r2SCAN meta-GGA run on La2PdAl3 (space group P63/mmc) finished: unscreened plasma energy of free electrons = 3.43 eV, least unscreened plasma energy over polarisations = 3.11 eV, lowest plasmon = 12.55 eV, plasmonic quality −ε1/ε2 at 633 nm = 0.09, sunlight absorbed by an opaque piece = 38 %, daylight through a 10 nm film = 19 %
r2SCAN meta-GGA run on Ca2Ir2GeSi (space group No. 99) finished: unscreened plasma energy of free electrons = 3.62 eV, least unscreened plasma energy over polarisations = 3.46 eV, lowest plasmon = 14.76 eV, sunlight absorbed by an opaque piece = 53 %, daylight through a 10 nm film = 32 %, width of hyperbolic range = 0.00 eV
r2SCAN meta-GGA run on Ba2Au2Zn15 (space group No. 166) finished: unscreened plasma energy of free electrons = 4.19 eV, least unscreened plasma energy over polarisations = 3.82 eV, lowest plasmon = 11.18 eV, plasmonic quality −ε1/ε2 at 633 nm = 0.51, sunlight absorbed by an opaque piece = 27 %, daylight through a 10 nm film = 17 %
r2SCAN meta-GGA run on LaCu4AsP2 (space group P4/nmm) finished: unscreened plasma energy of free electrons = 3.03 eV, least unscreened plasma energy over polarisations = 2.64 eV, lowest plasmon = 15.61 eV, sunlight absorbed by an opaque piece = 52 %, daylight through a 10 nm film = 20 %, width of hyperbolic range = 0.00 eV
r2SCAN meta-GGA run on LaMg2Pd2Ga2 (space group No. 166) finished: unscreened plasma energy of free electrons = 4.83 eV, least unscreened plasma energy over polarisations = 3.53 eV, lowest plasmon = 13.01 eV, plasmonic quality −ε1/ε2 at 633 nm = 0.64, sunlight absorbed by an opaque piece = 35 %, daylight through a 10 nm film = 44 %
r2SCAN meta-GGA run on Mg2NiRh (space group No. 123) finished: unscreened plasma energy of free electrons = 5.21 eV, least unscreened plasma energy over polarisations = 4.81 eV, lowest plasmon = 14.99 eV, plasmonic quality −ε1/ε2 at 633 nm = 0.57, sunlight absorbed by an opaque piece = 35 %, daylight through a 10 nm film = 32 %
r2SCAN meta-GGA run on CuSe2 (space group P63/mmc) finished: unscreened plasma energy of free electrons = 4.28 eV, least unscreened plasma energy over polarisations = 3.98 eV, lowest plasmon = 16.45 eV, sunlight absorbed by an opaque piece = 48 %, width of hyperbolic range = 0.00 eV; vs lab value: CuSe2 (phase not stated): plasma energy = 5.4 eV (approximate, free-carrier part with interband transitions removed, reflectivity Drude-oscillator fit)
r2SCAN meta-GGA run on BaMg5Ge2 (space group Immm) finished: unscreened plasma energy of free electrons = 1.88 eV, least unscreened plasma energy over polarisations = 1.60 eV, lowest plasmon = 11.29 eV, sunlight absorbed by an opaque piece = 46 %, daylight through a 10 nm film = 17 %, width of hyperbolic range = 0.00 eV
r2SCAN meta-GGA run on ZnSi2P3 (space group No. 44) finished: unscreened plasma energy of free electrons = 4.27 eV, least unscreened plasma energy over polarisations = 1.15 eV, lowest plasmon = 17.96 eV, interband onset = 1.74 eV, sunlight absorbed by an opaque piece = 60 %, daylight through a 10 nm film = 63 %
r2SCAN meta-GGA run on Sr3ScIn12 (space group P4/mmm) finished: unscreened plasma energy of free electrons = 5.47 eV, least unscreened plasma energy over polarisations = 5.05 eV, lowest plasmon = 11.49 eV, plasmonic quality −ε1/ε2 at 633 nm = 1.3, sunlight absorbed by an opaque piece = 22 %, daylight through a 10 nm film = 24 %
r2SCAN meta-GGA run on Zr5Sn (space group Cmmm) finished: unscreened plasma energy of free electrons = 2.98 eV, least unscreened plasma energy over polarisations = 2.57 eV, lowest plasmon = 16.33 eV, sunlight absorbed by an opaque piece = 39 %, daylight through a 10 nm film = 22 %, width of hyperbolic range = 0.00 eV
r2SCAN meta-GGA run on YPd4In3 (space group P4/mmm) finished: unscreened plasma energy of free electrons = 6.10 eV, lowest plasmon = 11.52 eV, plasmonic quality −ε1/ε2 at 633 nm = 0.25, sunlight absorbed by an opaque piece = 38 %, daylight through a 10 nm film = 36 %, width of hyperbolic range = 0.00 eV
r2SCAN meta-GGA run on CaLaMgAg (space group No. 216) finished: unscreened plasma energy of free electrons = 3.22 eV, lowest plasmon = 10.11 eV, plasmonic quality −ε1/ε2 at 633 nm = 0.29, sunlight absorbed by an opaque piece = 42 %, daylight through a 10 nm film = 38 %, mean interband ε2 from 800 to 2500 nm = 26
r²SCAN+rVV10 run on Ba8Rh3Pt (space group No. 166) finished: unscreened plasma energy of free electrons = 2.86 eV, least unscreened plasma energy over polarisations = 2.73 eV, lowest plasmon = 5.67 eV, sunlight absorbed by an opaque piece = 57 %, daylight through a 10 nm film = 37 %, width of hyperbolic range = 0.00 eV